First-principles data

1. BaCo2Ge (space group #194): SevenNet-l3i5 (machine-learned potential) frequency of the lowest Γ-point optical mode (negative values denote imaginary frequencies) -26.52 1/cm
2. ZrZn deposited on SiGe(001): r2SCAN with HSE06 band edges (remark: this method failed its lab check) n-SBH 0.46 eV, p-SBH 0.58 eV
3. Nb5Ga (space group Cmmm): r2SCAN ρ 8.46 g cm⁻³, energy relative to the most stable decomposition products 38 meV/atom, cohesive energy (E_coh) 5.98 eV/atom, electronic DOS g(EF) 0.85 per eV per atom
4. C18H14N2O (space group #15): r2SCAN+rVV10 2p orbital population per C atom (occupied states) 2.8, DOS-weighted average of E − E_VBM over occupied C 2p states -4.98 eV, 1s orbital population per H atom (occupied states) 0.7, DOS-weighted average of E − E_VBM over occupied H 1s states -6.11 eV, 2p orbital population per O atom (occupied states) 4.2, DOS-weighted average of E − E_VBM over occupied O 2p states -5.89 eV
5. Ca2ScGaS5 (space group Cmc21): r2SCAN (remark: signs depend on the cell's orientation) frequency-doubling coefficient d31 -6.92 pm/V, frequency-doubling coefficient d32 5.18 pm/V, frequency-doubling coefficient d33 1.56 pm/V
6. Pb3PdO4 (space group #139): MACE-MPA-0 (machine-learned potential) maximum zone-centre vibrational frequency of the computational cell 513.5 1/cm
7. LiGdNiGe (space group #216): r2SCAN ΔE to next VB (same spin) 0.11 eV
8. V2MoSe4S2 (space group #156): r2SCAN+rVV10 E_hull 35 meV/atom, cohesive energy (E_coh) 4.52 eV/atom, ρ 5.27 g cm⁻³
9. GaAlBP3 (space group #20), on the lattice of GaAlBAs3: HSE06 calculated minimum direct energy gap 2.195 eV
10. Rb4SnSiS6 (space group #8): r2SCAN+rVV10 E_hull 7 meV/atom, cohesive energy (E_coh) 3.72 eV/atom, ρ 3.07 g cm⁻³, energy of formation including the spin-orbit interaction -1.212 eV/atom
11. Tl2CoF4 (space group #139): r2SCAN net spin moment 0.00 μB/atom
12. melt-quenched amorphous Al40O60, In(Al): HSE06 (remark: this method failed its lab check; a learned potential made the glass; the carrier often lies away from the defect) site-to-site standard deviation of the ε(+1/0) transition level relative to the valence band maximum 0.28 eV
13. HgC12N6H8Cl2 (space group #2): r2SCAN+rVV10 ⟨q_Bader⟩(Hg) 0.97 e, ⟨q_Bader⟩(C) 0.35 e, ⟨q_Bader⟩(N) -0.82 e, ⟨q_Bader⟩(H) 0.11 e, ⟨q_Bader⟩(Cl) -0.56 e
14. Ba6Ni25S27 (space group Pm-3m): r2SCAN ⟨q_Bader⟩(Ba) 1.46 e, ⟨q_Bader⟩(Ni) 0.53 e, ⟨q_Bader⟩(S) -0.82 e
15. C3H11IN2 (space group P21/c): r2SCAN+rVV10 E_hull 58 meV/atom, cohesive energy (E_coh) 3.80 eV/atom, ρ 2.00 g cm⁻³, energy of formation including the spin-orbit interaction -0.278 eV/atom
16. Ca2PbVCl8 (space group P2/m): r2SCAN+U+rVV10 shifted to the HSE06 gap n(0) 1.82, high-frequency relative permittivity 3.31, n(589 nm) 1.86, long-wavelength refractive-index anisotropy 0.060, 589 nm birefringence 0.066, Vd 31